{"formula": "SnReSe4", "sg": "P2/m", "xc": "r²SCAN+rVV10", "remark": "another spin order may be lower", "magnetic moment per formula unit [μB]": 1.83}
{"formula": "CaMn2As2", "sg": "P-3m1", "xc": "r²SCAN+rVV10", "magnetic moment per formula unit [μB]": 0.00}
{"formula": "RbSrNpBr6", "sg": "P-31c", "xc": "r²SCAN+rVV10", "magnetic moment per formula unit [μB]": 4.00}
{"formula": "AlTiTaO6", "sg": "P321", "xc": "DFT-r2SCAN", "magnetic moment per formula unit [μB]": 0.00}
{"formula": "CrTi16V7O40", "sg": "P1", "xc": "r²SCAN+U", "remark": "the magnetic order is undecided", "magnetic moment per formula unit [μB]": 5.00}
{"formula": "Na8TiO6", "sg": "I-4", "xc": "DFT-r2SCAN", "magnetic moment per formula unit [μB]": 0.00}
{"formula": "CoPt", "sg": "Pmma", "xc": "TM", "remark": "not the ground state", "magnetic moment per formula unit [μB]": 0.00}
{"formula": "Ta2O5", "sg": "Fm-3m", "xc": "DFT-HSE06", "magnetic moment per formula unit [μB]": 0.00}
{"formula": "Fe3CoNi3", "sg": "R3m", "xc": "DFT-PBEsol", "remark": "another spin order may be lower", "magnetic moment per formula unit [μB]": 10.96}
{"formula": "HgUSe", "sg": "I4/mmm", "xc": "DFT-PBE", "magnetic moment per formula unit [μB]": 3.2}
{"formula": "CaZrSe3", "sg": "P2/m", "xc": "r²SCAN+rVV10", "magnetic moment per formula unit [μB]": 0.00}
{"formula": "Zn2O(CN2)", "sg": "P3m1", "xc": "r²SCAN+rVV10", "magnetic moment per formula unit [μB]": 0.00}
{"formula": "Ag8V7TcF48", "sg": "P-1", "xc": "DFT-r2SCAN", "remark": "the magnetic order is undecided", "magnetic moment per formula unit [μB]": 2.00}
{"formula": "BiGaO3", "sg": "Amm2", "xc": "DFT-r2SCAN", "magnetic moment per formula unit [μB]": 0.00}
{"formula": "GdMoO5", "sg": "P21/c", "xc": "DFT-r2SCAN", "magnetic moment per formula unit [μB]": 0.00}
{"formula": "CaCl2F8", "sg": "I422", "xc": "DFT-r2SCAN", "magnetic moment per formula unit [μB]": 0.00}
{"formula": "K6Ni5Mn6O21(O2)", "sg": "P1", "xc": "r²SCAN+U", "magnetic moment per formula unit [μB]": 0.00}
{"formula": "BaSr2GeO4(O2)", "sg": "Cmc21", "xc": "r²SCAN+rVV10", "magnetic moment per formula unit [μB]": 0.00}
{"formula": "Ti2PdAg", "sg": "Fm-3m", "xc": "r²SCAN+SOC", "remark": "another spin order may be lower", "magnetic moment per formula unit [μB]": 2.38}
{"formula": "CaRh2O6", "sg": "P-31m", "xc": "PBEsol+SOC", "remark": "other calculations of this phase find no net moment", "magnetic moment per formula unit [μB]": 1.86}
{"formula": "IrB", "sg": "F-43m", "xc": "HSE06+D3", "magnetic moment per formula unit [μB]": 0.00}
{"formula": "CaLaCe2Al3SiO12", "sg": "C2/c", "xc": "r²SCAN+U", "remark": "the magnetic order is undecided", "magnetic moment per formula unit [μB]": 2.0}
{"formula": "BaYbSbH", "sg": "P4/nmm", "xc": "r²SCAN+rVV10", "magnetic moment per formula unit [μB]": 0.00}
{"formula": "TiTaO4", "sg": "P21/c", "xc": "N12", "remark": "other calculations of this phase find no net moment", "magnetic moment per formula unit [μB]": 1.00}